With MACE-MPA-0 (machine-learned potential), we obtain for IrIn2 (Fddd) a conventional cell volume (48 atoms) of 984.3 Å³ and a volume per atom of 20.51 Å³.
Calculations on Ca3MnS4 (Cmmm) with r2SCAN yield a conventional cell volume (16 atoms) of 346.7 Å³.
Calculations on monoclinic Cd31PoSe24S8 (Cm) with HSEsol yield a conventional cell volume of 3502 Å³ and a number of formula units Z of 2.
With r2SCAN, we obtain for Hf2IrH2 (I4/mmm) a conventional cell volume of 122.4 Å³ and a number of formula units Z of 2.
With rev-vdW-DF2, we obtain for rhombohedral Sb2S3 (R-3m) a conventional cell volume (hexagonal axes) of 364.1 Å³ and a number of atoms in the cell of 15.
Calculations on orthorhombic barium manganese oxide BaMn2O3 (Immm) with r2SCAN+U yield a conventional cell volume of 170.4 Å³ and a number of formula units Z of 2.
Calculations on orthorhombic calcium iron aluminum silicide CaFe2Al8Si2 (Cmcm) with r2SCAN yield a conventional cell volume of 770.1 Å³ and a number of atoms in the cell of 52.
Calculations on cubic Al2Ru intermetallic (Fm-3m) with LDA yield a conventional cell volume of 191.9 Å³ and a number of formula units Z of 4.